First-principles data

Ni2UGe2 (space group I4/mmm) was studied in r²SCAN, where its unscreened plasma energy of the conduction electrons equals 3.40 eV, its minimum unscreened plasma energy over polarizations equals 2.65 eV, its lowest plasmon energy equals 16.73 eV, its localized surface plasmon resonance quality factor −ε_1/ε_2 at 633 nm equals 0.03, its solar absorptance at zero transmittance equals 47 % and its luminous transmittance of a 10 nm thick film equals 36 %. Fm-3m CaO(100) on R-3m NaErS2(10-14) was studied in r2SCAN+rVV10 with HSE06 band edges (remark: 4f levels left out), where its valence-band edge of CaO above that of NaErS2 equals -1.73 eV and its conduction-band edge of CaO above that of NaErS2 equals 0.442 eV. Within r2SCAN+rVV10 shifted to the HSE06 gap, BaN2H6Br2 (space group R-3m) is found to have an optical absorption edge at 1 μm⁻¹ (direct transitions only) of 5.68 eV, a calculated absorption onset energy minus bandgap of 0.08 eV, an optical absorption edge at 10 μm⁻¹ (direct transitions only) of 6.41 eV, a direct optical absorption coefficient α at λ = 589 nm of 0.00 per μm and an ideal solar cell efficiency for a 0.5 μm thick absorber with direct absorption only of 0.0 %. Nd4Ni3O10 (space group P21/c) was studied in r2SCAN+U, where its mean atoms-in-molecules (AIM) charge on Nd equals 2.19 e, its mean atoms-in-molecules (AIM) charge on Ni equals 1.39 e and its mean atoms-in-molecules (AIM) charge on O equals -1.29 e. Within HSE, a random alloy of Lu0.5Y1.5O3 (space group Ia-3) is found to have a calculated energy gap of 5.55 eV. In experiments on AlCaLiF6 (P-31c), the thermal conductivity is 5.5 W/(m K) (single crystal). colquiriite AlCaLiF6 (for T = 300 K) was studied in r²SCAN, where its lattice contribution to the thermal conductivity equals 4.6 W m-1 K-1, its lattice thermal conductivity κ_l in the absence of isotopic disorder equals 4.6 W m-1 K-1, its lattice thermal conductivity including grain-boundary scattering (100 nm grains) equals 3.6 W m-1 K-1, its phonon thermal diffusivity D_ph equals 1.6 mm²/s, its volumetric heat capacity at constant volume equals 2.86 MJ/(m³ K) and its anharmonic linewidth/frequency (heat-capacity-weighted, %) equals 3.7. Within r2SCAN+U, Ba2CoIr3O12 (space group C2/m) is found to have a (ρλ)_max (worst transport axis) of 56.0 ×10⁻¹⁶ Ω m² and a charge-current spin polarization P_j of -17 %. In the lab, KBr (Fm-3m) shows a band gap of 7.3 eV (300 K). Within HISS, rock-salt KBr (space group Fm-3m) (on the r2SCAN+rVV10 structure) is found to have a calculated energy gap of 6.22 eV. Within r2SCAN+rVV10, SnTl2Br6 (space group I4/m) is found to have a calculated lowest direct bandgap of 1.88 eV and a calculated fundamental gap including spin–orbit effects of 1.65 eV. Within r2SCAN+U, CaNi2O4 (space group P2/c) is found to have a 11 component of the elastic stiffness tensor in Voigt notation of 225 GPa, a 12 component of the elastic stiffness tensor in Voigt notation of 116 GPa, a 13 component of the elastic stiffness tensor in Voigt notation of 67.4 GPa, a 22 component of the elastic stiffness tensor in Voigt notation of 273 GPa, a 23 component of the elastic stiffness tensor in Voigt notation of 66.6 GPa and a 33 component of the elastic stiffness tensor in Voigt notation of 257 GPa. Cu2CdSnTe4 (space group P1) was studied in LDA (remark: doubtful: it includes the strain energy of another functional's geometry), where its enthalpy of formation equals -0.09 eV atom⁻¹. Holes in In2CuAgTe4 (space group I-4) was studied in HSE06 with spin–orbit coupling, where its maximum S²σ/τ at room temperature equals 5.1 ×10¹⁰ W/(m K² s), its maximum S²σ/τ at 600 K equals 14 ×10¹⁰ W/(m K² s) and its maximum S²σ/τ at 900 K equals 30 ×10¹⁰ W/(m K² s). Within PET-MAD-S 1.6 (machine-learned potential), HgPbSe2 (space group C2/m) is found to have a V/N of 26.7 Å³ per atom. Th4Te5 (space group I4/m) was studied in r²SCAN, where its shear modulus G equals 24 GPa and its tensile modulus equals 63 GPa. RuMoCr (space group Imma) was studied in HSE, where its bulk modulus K equals 285 GPa. The (021) surface plane of Si16BC14N (space group Pmm2) was studied in r²SCAN (remark: may be polar), where its specific surface energy equals 3.49 J/m2. Th2N3H (space group P3m1) was studied in r²SCAN, where its enthalpy of formation equals -1.50 eV atom⁻¹. titanium trialuminide (112) [I4/mmm] on a cesium hexachloroplumbate(IV) (100) [Fm-3m] substrate was studied in r2SCAN+rVV10, where its minimum interfacial distance equals 2.26 Å and its interface dipole barrier equals -0.68 eV. Within r2SCAN+rVV10, C9H14Cl4 (space group P-1) is found to have an energy spacing of the two uppermost valence bands of 0.01 eV. Within r2SCAN+rVV10, Ni substituting for Fe in WFeCo2 (space group P4/mmm) (1 in 8) (remark: doubtful: the cells may be in different spin or electronic states, so their differences needn't come from the stated change) is found to have a substitutional energy of -0.45 eV. Within r²SCAN, P on Ge's site next to a vacancy of Ge in alpha-quartz GeO2 (space group P3121) (remark: P_Ge–v_Ge can rearrange into a lower defect; v_Ge can rearrange into a lower defect) is found to have a binding energy of the complex for (P(Ge)-Va(Ge))′ from P(Ge)• + Va(Ge)′′ (energy cost of separating the pair) of 2.02 eV. Holes in Mg2Al2S5 (space group P-3m1) was studied in HSE06 with spin–orbit coupling, where its maximum S²σ/τ at room temperature equals 8.9 ×10¹⁰ W/(m K² s), its maximum S²σ/τ at 600 K equals 19 ×10¹⁰ W/(m K² s) and its maximum S²σ/τ at 900 K equals 30 ×10¹⁰ W/(m K² s). Mo2TiBa3O9 (space group C2) was studied in r2SCAN+U shifted to the HSE06 gap, where its static index of refraction (electronic only) equals 2.61, its clamped-ion dielectric permittivity ε(∞) equals 6.83, its birefringence Δn at long wavelengths equals 0.340, its birefringence at a wavelength of 589 nm equals 1.213 and its optical absorption edge at 1 μm⁻¹ (direct transitions only) equals 1.70 eV. C49 TiSi2 (space group Cmcm) was studied in r²SCAN, where its vibrational Helmholtz free energy at 50 K equals 55 meV/atom, its vibrational Helmholtz free energy at 100 K equals 54 meV/atom, its vibrational Helmholtz free energy at 200 K equals 46 meV/atom, its vibrational Helmholtz free energy at 298 K equals 30 meV/atom, its vibrational Helmholtz free energy at 600 K equals -58 meV/atom and its vibrational Helmholtz free energy at 1000 K equals -232 meV/atom.